PBEsol gives ScS2 (scandium sulfide) (C2/m, #12) (on the lattice of LuS2) a static k value of 16.4.